Simulation summary

compound  space group  case  theory  remark  result
Ga2CuAgTe2Se2  C2  Ga-site vacancy, site 2b at 0 0.27 0.5, in the growth that favours it most  r²SCAN+rVV10 with HSE06 band edges  further charges may be stable  formation energy at the VBM for charge state -2 2.82 eV; formation energy at the VBM for charge state -3 3.52 eV
GaCuNi2  P-3m1  -  r2SCAN  the magnetic order is undecided  largest atomic magnetic moment 0.29 μ_B; spontaneous magnetization 0.09 T; magnitude of the spin polarization at the Fermi level 47 %; energetic preference for ferromagnetism over the lowest-lying alternative ordering 1 meV per magnetic atom
C2/m Ga2O3(100) on Pbcn Rh2S3(100)  -  -  r²SCAN+rVV10 with HSE06 band edges  -  band offset VBM(Ga2O3) − VBM(Rh2S3) -2.90 eV; band offset CBM(Ga2O3) − CBM(Rh2S3) 0.125 eV
MnFr2Cl4  I4/mmm  -  r²SCAN+U+rVV10  -  Néel point 38 K; mean-field estimate of the ordering temperature 93 K; Weiss constant θ -100 K; total magnon bandwidth W_mag 9.6 meV; fastest spin-wave speed 5.3 km s⁻¹
Fe2HgRbBr8  P-1  -  HSE06  -  maximum absolute local magnetic moment on Fe (atomic-sphere integration) 3.92 μ_B; maximum absolute local magnetic moment on Br (atomic-sphere integration) 0.14 μ_B
CaMgPt2Al  I-4m2  -  r2SCAN  -  elastic shear modulus 29.2 GPa; Young's modulus (Y) 79.8 GPa; Poisson ratio (ν) 0.36; crystal density 8.22 g cm⁻³; K 95.4 GPa; universal anisotropy index (5G_V/GR + KV/KR − 6) 0.23
Ni5Ca6O15  C2  -  r²SCAN+U  -  average QTAIM atomic volume of Ca 11.7 Å³; average QTAIM atomic volume of Ni 7.0 Å³; average QTAIM atomic volume of O 12.7 Å³
ErTbSe2Br2  Pmm2  -  r²SCAN+rVV10 shifted to the HSE06 gap  -  static index of refraction (electronic only) 2.23; ε_inf 4.96; RI at 589 nm 2.34; optical birefringence (λ → ∞) 0.188; double refraction for 589 nm light 0.257; νd 14